Computed values

junction between In$_{0.875}$Al$_{0.125}$P and In$_{0.75}$Ga$_{0.25}$P (substrate: InP(001)) / HSE06+SOC / electron barrier from the first layer into the second -0.123 eV / hole barrier from the first layer into the second -0.113 eV / calculated first layer's gap 1.573 eV / calculated second layer's gap 1.337 eV